Formula & Space group & Theory & Remark & Result \\
\hline
zinc-blende BP & F4̄3m & CHGNet 0.3.0 (machine-learned potential) & - & unit-cell volume (Z = 4) 93.65 Å³ \\
LaAlS₃ & R3̄c & PET-MAD-S 1.6 (machine-learned potential) & - & unit-cell volume (hexagonal axes) 615.6 Å³; number of atoms in the cell 30 \\
Sr₃ZnNb₂O₉ & P3̄m1 & r2SCAN & - & unit-cell volume (15 atoms) 194.1 Å³ \\
RbMnO₂ & P1̄ & r2SCAN+U & - & unit-cell volume (24 atoms) 412.8 Å³ \\
AgTaS3 & C2/m & r2SCAN & - & unit-cell volume (20 atoms) 397.8 Å³ \\
LiSn₂As₂ & R3̄m & vdW-DF-cx & - & unit-cell volume (hexagonal axes, 15 atoms) 346.4 Å³; volume per atom 23.09 Å³ \\
CaBa₃O₈ & R3̄ & LDA & - & unit-cell volume (hexagonal axes, 36 atoms) 579.3 Å³; volume per atom 16.09 Å³ \\
half-Heusler TaRhSn & - & MS2 & - & unit-cell volume 230.3 Å³; number of formula units Z 4 \\
HfAu₂Zn & P4/mmm & MACE-MPA-0 (machine-learned potential) & - & unit-cell volume 71.27 Å³; number of formula units Z 1 \\
Ga₄TeSeS₂ & Pm & PBEsol & doubtful & unit-cell volume 204.3 Å³; number of formula units Z 1; volume per atom 25.53 Å³ \\
RbPO₃ & R3m & HSE06 & - & unit-cell volume (hexagonal axes, Z = 9) 930.2 Å³; volume per atom 20.67 Å³ \\
MnP-type PtGe & Pnma & r2SCAN+SOC & - & unit-cell volume 131.1 Å³; number of formula units Z 4; volume per atom 16.39 Å³ \\